crystal; space group; case; method; Fe isomer shift δ (vs. α-Fe) [mm/s]; ΔE_Q(Fe) [mm/s]; principal EFG component V_zz at the Fe site [×10²¹ V/m²]; EFG asymmetry parameter η at the Fe site
Fe4 P12 Tb1; Im-3, cubic; Fe-57 Mossbauer data; r²SCAN; 0.00; 0.61; 3.67; 0.00
Fe4 P12 Y1; Im-3, cubic; Fe-57 Mossbauer data; r²SCAN; 0.00; 0.62; 3.73; 0.00